Simulation summary

| compound | space group | theory | result |
|---|---|---|---|
| HgSiN2 | P3m1 | GGA-PBE | unit cell volume (Z = 1) 50.68 Å³ |
| BaO3 | Aea2 | PBE0+SOC | unit cell volume (16 atoms) 271.4 Å³ |
| Hf2ZrPd4Si4 | Immm | r²SCAN | unit cell volume (22 atoms) 350.6 Å³ |
| rock-salt LaTe | Fm-3m | r²SCAN | unit cell volume 273.5 Å³; number of atoms in the cell 8 |
| Y2ZrRu | Imm2 | r²SCAN | unit cell volume (8 atoms) 193.3 Å³ |
| CsCl-type VFe | - | r²SCAN+rVV10 | unit cell volume 24.88 Å³; number of formula units Z 1 |
| Ir3NiSi8 | R-3m | GGA-PBE | unit cell volume (hexagonal axes, Z = 3) 550.7 Å³; volume per atom 15.30 Å³ |
| In3Au6BiSb2 | Cm | r²SCAN | unit cell volume (Z = 2) 567.3 Å³; volume per atom 23.64 Å³ |